Simulation summary

With PBEsol+DMFT, we obtain for rhombohedral FeNi2Te3 (R-3c) an electronic specific heat coefficient of 42.234 mJ/(mol K²).
Calculations on rhombohedral LaCuO3 (R-3c) with PBEsol+DMFT yield an electronic specific heat coefficient of 3.690 mJ/(mol K²).
With PBEsol+DMFT, we obtain for orthorhombic W4MnCr7Ge2Si2 (Fmm2) an electronic specific heat coefficient of 77.23 mJ/(mol K²).
With PBEsol+DMFT, we obtain for tetragonal Hf2MnIr2PtAl2 (P-4m2) an electronic specific heat coefficient of 7.304 mJ/(mol K²).
Calculations on hexagonal BaTiAs2 (P63/mmc) (with the lattice vectors of BaHfAs2) with PBEsol+DMFT yield an electronic specific heat coefficient of 2.460 mJ/(mol K²).
With PBEsol+DMFT, we obtain for rhombohedral ZrTiAs2 (R-3m) an electronic specific heat coefficient of 7.676 mJ/(mol K²).
Calculations on tetragonal CrPt (P4/mmm) with PBEsol+DMFT (remark: not the ground state) yield an electronic specific heat coefficient of 21.50 mJ/(mol K²).
With PBEsol+DMFT, we obtain for CuCN2 (R-3m) (-1.5% uniaxial strain along [0001]) an electronic specific heat coefficient of 4.176 mJ/(mol K²).
With PBEsol+DMFT, we obtain for trigonal Hf2Ti3NbN6 (P-3m1) an electronic specific heat coefficient of 13.73 mJ/(mol K²).
With PBEsol+DMFT, we obtain for tetragonal Ta2MoSi2 (P4/mbm) an electronic specific heat coefficient of 7.515 mJ/(mol K²).
Calculations on hexagonal V2CGe (P63/mmc) (at p = 9 GPa) with PBEsol+DMFT yield an electronic specific heat coefficient of 7.368 mJ/(mol K²). In the lab, V2CGe (MAX phase, P63/mmc) at ambient pressure shows a Sommerfeld coefficient of 19 mJ/(mol K²) (low-temperature heat capacity).
With PBEsol+DMFT, we obtain for tetragonal MgIr2CoC (P4/mmm) an electronic specific heat coefficient of 14.335 mJ/(mol K²).
With PBEsol+DMFT, we obtain for trigonal Mo2V2STe7 (P3m1) (uniaxial [0001] strain of -0.5%) an electronic specific heat coefficient of 46.85 mJ/(mol K²).
Calculations on hexagonal LaPdAl (P-6m2) with PBEsol+DMFT yield an electronic specific heat coefficient of 5.322 mJ/(mol K²).
Calculations on tetragonal Hf2NbCN2 (I4/mmm) with PBEsol+DMFT yield an electronic specific heat coefficient of 4.374 mJ/(mol K²).
Calculations on triclinic FeRh2S4 (P-1) with PBEsol+DMFT yield an electronic specific heat coefficient of 21.091 mJ/(mol K²).
With PBEsol+DMFT, we obtain for Mg2Ni3As (R-3m) an electronic specific heat coefficient of 10.170 mJ/(mol K²).
Calculations on Ta3WMo2 (P4/mmm) with PBEsol+DMFT yield an electronic specific heat coefficient of 9.570 mJ/(mol K²).
Calculations on hexagonal Sc3CoAl3Sn2 (P-62m) with PBEsol+DMFT yield an electronic specific heat coefficient of 7.722 mJ/(mol K²).
With PBEsol+DMFT, we obtain for δ′-NbN (P63/mmc) (+0.5% biaxial strain in the (11-20) plane) an electronic specific heat coefficient of 1.054 mJ/(mol K²). As measured, unstrained NbN (phase not stated) has a Sommerfeld coefficient of 2.6 mJ/(mol K²) (low-temperature specific heat).
With PBEsol+DMFT, we obtain for MgPtNiIn (F-43m) (at 8 GPa) an electronic specific heat coefficient of 5.272 mJ/(mol K²).
Calculations on Zr2PdSb3 (P-4m2) with PBEsol+DMFT yield an electronic specific heat coefficient of 7.290 mJ/(mol K²).
With PBEsol+DMFT, we obtain for 3R-NbS2 (-1% isotropic strain within the (0001) plane) an electronic specific heat coefficient of 7.053 mJ/(mol K²). When unstrained NbS2 (phase not stated) is measured, the Sommerfeld coefficient is 10.71 mJ/(mol K²).
Calculations on trigonal ZrW2Mo2C5 (P3m1) (with the lattice vectors of TaW2Mo2C5) with PBEsol+DMFT yield an electronic specific heat coefficient of 7.83 mJ/(mol K²).
Calculations on trigonal Ti6SiC2F6 (P-31m) with PBEsol+DMFT yield an electronic specific heat coefficient of 13.50 mJ/(mol K²).
With PBEsol+DMFT, we obtain for Cr2TaNbC4 (R-3m) (R-3m order with 40% unlike pairs) an electronic specific heat coefficient of 57.768 mJ/(mol K²).
With PBEsol+DMFT, we obtain for trigonal TaMoCo8Al2 (P3m1) an electronic specific heat coefficient of 68.09 mJ/(mol K²).
Calculations on monoclinic LaCoAl (C2/m) with PBEsol+DMFT yield an electronic specific heat coefficient of 6.990 mJ/(mol K²).
With PBEsol+DMFT, we obtain for monoclinic Ti2VSe6 (C2/m) an electronic specific heat coefficient of 21.465 mJ/(mol K²).
With PBEsol+DMFT, we obtain for a (001) film of Cr3Co (about 8 Å thick ({110} on the underlying cubic axes)) an electronic specific heat coefficient of 39.188 mJ/(mol K²).
Calculations on a (1 1 0)-oriented surface of CsCl-type ScCo (t_film = 8.7 Å) with PBEsol+DMFT yield an electronic specific heat coefficient of 7.636 mJ/(mol K²).
Calculations on Co3Pt2Al3 (R-3m) with PBEsol+DMFT yield an electronic specific heat coefficient of 148.80 mJ/(mol K²).